Calculated properties

formula  space group  system  functional  result
Sc2Ag6As4O15N  Cm  -  GW (G0W0 from r2SCAN)  calculated largest energy gap near the Fermi level 2.015 eV; calculated energy separation between the highest filled and lowest empty states 2.015 eV
CaY2Te4  Imma  at 300 K  r2SCAN+rVV10  100 × F_cubic/F_harmonic at classical thermal displacements 20; percentage contribution of four-phonon processes to the scattering of heat-carrying phonons 6; percentage of κ_lat carried by phonon coherences 4
LaNiBi  F-43m  (100) surface, ending in half a plane of Ni over LaBi  r²SCAN  Ni surface-atom displacement along the outward normal, referenced to the slab center -0.85 Å
bismuth oxysulphide  Pnnm, orthorhombic  at 16 GPa  GGA-PBEsol  highest zone-center phonon frequency of the computed cell 584.6 cm⁻¹